Computed values

[r2SCAN+rVV10] C3H7NO5 (space group P21/c): nitrogen 2p occupation number per atom = 4.2, occupied N 2p band centre relative to the VBM = -6.73 eV